First-principles data

formula, space group, theory, result
Sr₂Ag₂MgO₂Se₂, No. 139, MACE-MPA-0+D3(BJ) (machine-learned potential), elastic constant C44 36.06 GPa; Poisson's ratio (Hill average) 0.250; longitudinal speed of sound in a polycrystal 4.485 km/s; transverse speed of sound in a polycrystal 2.590 km/s; elastic Debye temperature 327.5 K
AgPtScO₄, No. 74, r²SCAN, bulk modulus 143 GPa